Simulation summary

crystal  space group  case  functional  remark  result
VNiPt  #59  -  r2SCAN  -  mean Bader charge (V) 1.17 e; mean Bader charge (Ni) -0.39 e; mean Bader charge (Pt) -0.79 e
Ag2ZnAlTe4  #82  substitutional tin on the aluminum site, 1 out of 4  HSE06  -  density of states within about 0.4 eV of the Fermi level 0.426 states/eV per atom
TeAsBr  #12  lattice fixed to that of TeAsI  evGW0@r2SCAN  -  theoretical smallest direct gap 1.805 eV
RbSrBO3  P63/mmc  -  r2SCAN  -  quadrupole coupling size (Sr) 18.2 MHz; highest NQR line (Sr) 3.03 MHz; field gradient Vzz (B) 2.69 ×10²¹ V/m²; field gradient's asymmetry (B) 0.00; quadrupole coupling size (B) 2.64 MHz; highest NQR line (B) 1.32 MHz
(110) stannite-type Cu2CdSnTe4 surface  -  Cu2Te2 termination above CdSnTe2, from the bulk band edges  HSE06  -  surface electron affinity 4.89 eV
tetragonal SrTiO3  -  interstitial nitrogen (N_i) diffusion, q = -1  HSE06  this method missed its lab check  migration barrier (in all three dimensions) 1.35 eV
Y4BiSb3  #65  at 1 GPa  r2SCAN  -  lattice constant a 8.782 Å; lattice constant b 12.41 Å; lattice constant c 4.385 Å; density 6.461 g/cm³; mean distance to the nearest neighbour 3.093 Å; shortest distance from Sb to its first shell of neighbours 3.083 Å
Nd3Ti3O8Se2  #11  -  r2SCAN+U  -  electron density of states mass 2.6 m_e; effective density of conduction states at 300 K 1e+20 per cm³; distance to the next conduction band of its spin 0.01 eV; hole mass 24 m_e; hole density of states mass 8.3 m_e; effective density of valence states at 300 K 6e+20 per cm³
chalcopyrite MgSnP2  -  -  HSE06  -  density 3.413 g/cm³; mean distance to the nearest neighbour 2.522 Å; lattice constant a 5.895 Å; lattice constant c 11.48 Å; mean distance from Mg to its 4 nearest neighbours 2.547 Å
a-Sn0.7In0.2Zn0.1O1.8  -  -  r2SCAN+rVV10  a learned potential made the glass  density 6.54 g/cm³
tetragonal CuGaS2(110)/tetragonal CuAlS2(110) heterojunction  -  -  r2SCAN+rVV10 with HSE06 band edges  -  valence offset (film less substrate) 0.31 eV
Mg4TiPt5  #123  -  r2SCAN  -  electrons per atom (filled shells, Ti 3d) 2.8; band centre from the Fermi level (filled shells, Ti 3d) -2.47 eV; electrons per atom (filled shells, Pt 5d) 9.3; band centre from the Fermi level (filled shells, Pt 5d) -3.52 eV
Sr3Hf2ZrAs6  C2/m  -  r2SCAN  -  plasma frequency 1.73 eV; rms Fermi velocity 5.26 ×10⁵ m/s; resistivity times mean free path 88.1 ×10⁻¹⁶ Ω m²; lowest plasma frequency 1.48 eV; highest plasma frequency 1.86 eV; resistivity times mean free path along best axis 78.1 ×10⁻¹⁶ Ω m²
NaTi2O4  Pnma  (100) surface, slab: large  RPBE  -  adsorption energy of H by RPBE 0.15 eV
AgGeIO6  #163  -  r2SCAN  -  nearest neighbours (I–O) 1.90 Å; nearest neighbours (Ge–O) 1.91 Å; nearest neighbours (Ag–O) 2.47 Å
Cd2SnSiAs4  #121  -  r2SCAN+rVV10  -  bulk over shear modulus 2.29; longitudinal sound speed 4.30 km/s; transverse sound speed 2.26 km/s; mean sound speed 2.52 km/s; Debye temperature 254 K; minimum lattice thermal conductivity 0.56 W/(m K)
Cs3WO3F3  #146  -  PBEsol  -  lowest optical phonon at the zone centre (negative if imaginary) 42.45 cm⁻¹; mean electronic relative permittivity 2.770; long-wavelength refractive index (mean over directions) 1.664; birefringence (extraordinary less ordinary index) -0.063
monoclinic SrNb2O6  -  scandium interstitial  the study of a defect in HSE06 (with r2SCAN's lattice and size correction)  -  defect's deepest level by HSE06, from the nearer band edge 0.53 eV
Ga2SnGeSe2  R3m  -  rVV10  without LO-TO splitting  highest zone-center phonon 258 cm⁻¹
ZrNiCuAl  #164  -  HSE06  -  density of states within about 0.2 eV of the Fermi level 0.413 states/eV per atom
fcc Co(100) on top of tetragonal NbPd3(001)  -  -  r2SCAN+rVV10  -  work of separation 4.55 J/m²; shortest distance across 2.46 Å; contact potential -0.30 eV
1L-arsenene supported on Cu(111)  -  -  r2SCAN+rVV10  -  unrelaxed work of separation 1.229 J/m²; spacing 2.285 Å; work function of the contact 4.955 eV; change of vacuum level on adding the sheet -0.605 eV
hexagonal WN(10-10)/m-LaVO4(011) interface  -  -  r2SCAN+rVV10 with HSE06 band edges  this method failed a lab check: a barrier's change between two metals on one substrate  electron barrier 1.48 eV; hole barrier 3.64 eV
ScGaAl  Pnma  (100) surface, 9.9 Å film  HSE06  -  theoretical band gap 0.00 eV
KO2Cl  #63  -  HSE06+BSE  -  binding energy of the lowest direct exciton 3.316 eV; energy of the lowest bright exciton 3.630 eV
CuCoAl2  P4/mmm  -  SevenNet-l3i5 (machine-learned potential)  -  lowest optical phonon at the zone centre (negative if imaginary) 57.45 cm⁻¹
Ni2RhSb  #119  -  r2SCAN  -  plasma frequency 4.73 eV; rms Fermi velocity 4.11 ×10⁵ m/s; resistivity times mean free path 9.51 ×10⁻¹⁶ Ω m²; lowest plasma frequency 3.98 eV; highest plasma frequency 5.94 eV; resistivity times mean free path along best axis 6.15 ×10⁻¹⁶ Ω m²
Rh3Pt4Zn2  #12  -  r2SCAN  -  shear modulus 86.1 GPa; Young's modulus 230 GPa; Poisson ratio 0.33; density 15.7 g/cm³; hydrostatic bulk modulus 230 GPa; universal anisotropy index 0.50
Na3Cd2AsO6  #12  vacancy on the sodium sublattice, 4g position, fractional coordinates 0, 0.34, 0, growth environment where the defect forms most readily  r2SCAN with HSE06 band edges  further charges may be stable  formation energy with Fermi level in mid gap 0.86 eV
Rb2Cu2ScS4  #12  -  r2SCAN  -  colour CIELAB (L*) 49; colour CIELAB (a*) 3; colour CIELAB (b*) -7; colour CIELAB (C*) 8
RbY(TeO3)2  #62  -  PBE0  -  formation energy -1.92 eV per atom
pyrochlore Sn2Nb2O7  -  -  r2SCAN  -  electron density of states mass 1.6 m_e; effective density of conduction states at 300 K 5e+19 per cm³; distance to the next conduction band 0.00 eV; hole mass 4.6 m_e; hole density of states mass 11 m_e; effective density of valence states at 300 K 9.4e+20 per cm³